Formula  Symmetry  System  Functional  Remark  Result
TiMoSTe3  P3m1  neutral S_Mo, simulation box of 54 atoms  HSE06  doubtful  calculated widest DOS gap near the Fermi level EF 0.265 eV; calculated E_gap (HOMO-LUMO) 0.265 eV; total magnetization of the cell 0.000 Bohr magnetons
Ga2S2Se  I41md  -  evGW0@r2SCAN  -  calculated widest DOS gap near the Fermi level EF 4.061 eV; calculated E_gap (HOMO-LUMO) 4.061 eV